Computed values

CrCl (I-4m2) by r²SCAN -> volume of the unit cell (4 atoms) 85.28 Å³
BaCdPF (P4/nmm) by r²SCAN -> unit cell volume (8 atoms) 179.9 Å³
perovskite CaZrS₃ by r²SCAN+rVV10 -> unit-cell volume (20 atoms) 439.8 Å³, volume per atom 21.99 Å³
CTe2 (Pa-3) by r²SCAN+rVV10 -> cell volume V (12 atoms) 423.2 Å³
Bi4SnTe7 (P-3m1) by rev-vdW-DF2 -> conventional cell volume (Z = 1) 412.6 Å³, volume per atom 34.38 Å³
CaGdLuO4 (Imma) by r²SCAN -> unit-cell volume 439.6 Å³, number of atoms in the cell 28, volume per atom 15.70 Å³
Ti5Ir4Al (P4/mmm) by r²SCAN+SOC -> unit-cell volume (10 atoms) 151.0 Å³, volume per atom 15.10 Å³
Mg-Ag-In compound MgAg₃In₃ (R3̄) by r²SCAN -> cell volume (hexagonal axes, 42 atoms) 932.4 Å³